At the r²SCAN level, a neutral Eu vacancy in EuPt2Si2 (No. 129) (Eu-rich limit) shows a formation enthalpy of 4.12 eV.
At the r²SCAN level, Ba2GeO4 (Pnma) shows a formation energy relative to the convex hull of 72 meV atom⁻¹, a cohesive energy of 5.40 eV atom⁻¹ and a ρ of 4.95 g/cm^3. In the lab, it shows a density of 5.71 g/cm³ (orthorhombic).
At the r²SCAN level, HfAuIn (F-43m) shows a bulk/shear modulus ratio of 2.10, a longitudinal speed of sound of 4.09 km s⁻¹, a transverse elastic wave velocity vt of 2.21 km s⁻¹, an average sound speed v_avg of 2.47 km s⁻¹, a Debye temp. of 261 K and an amorphous limit of the lattice thermal conductivity of 0.60 W/m·K.
According to r²SCAN, Ca2Ni4AsP3 (No. 115) has a stiffness coefficient c11 of 181 GPa, a stiffness coefficient c12 of 83.3 GPa, a stiffness coefficient c13 of 97.0 GPa, a stiffness coefficient c33 of 202 GPa, a stiffness coefficient c44 of 62.2 GPa and a stiffness coefficient c66 of 44.3 GPa.
According to HSE06, SrTa2O4 (No. 57) has a calculated direct gap Eg^dir of 2.11 eV, a calculated Eg^SOC of 1.77 eV, a ρ of 9.19 g/cm^3 and an energy relative to the most stable decomposition products of 66 meV atom⁻¹.
At the r²SCAN level, the (110) surface of ScSn3 (Cmcm) (ending in Sc over Sn) shows a workfunction of 3.78 eV.
According to r²SCAN, CaB2S3O13 (P21/m) has a stiffness coefficient c46 of 11.1 GPa.
At the PET-OMAD-S (machine-learned potential) level, Ta4Pt5Pd (No. 123) (uniaxial strain ∥ [100]: +3%) shows an E_strain of 10.73 meV atom⁻¹ and a σ (uniaxial, tension positive) of 6.605 GPa.